Calculated properties

crystal & symmetry & functional & result \\
\hline
ZnCd$_{4}$S$_{2}$Te$_{3}$ & R3m, No. 160 & r2SCAN & unit-cell volume (hexagonal axes, 30 atoms) 892.8 Å³ \\
TiNiIrAl & F$\bar{4}$3m, No. 216 & r2SCAN & unit cell volume 216.2 Å³; number of formula units Z 4 \\